With PBEsol, we obtain for a (110)-cut slab of ZnAuPd2 (~9 Å thick, outermost Au replaced by Cu) a mean NN distance of 2.588 Å, a thickness t measured between outermost atomic centres of 6.583 Å and a separation between a replacement atom and the closest atom in the rest of the thin film of 2.553 Å. With r2SCAN, we obtain for Y2FeGaC (space group P4/mmm) a shortest Fe–C distance of 1.88 Å, a shortest Y–C distance of 2.49 Å and a shortest Y–Ga distance of 3.12 Å.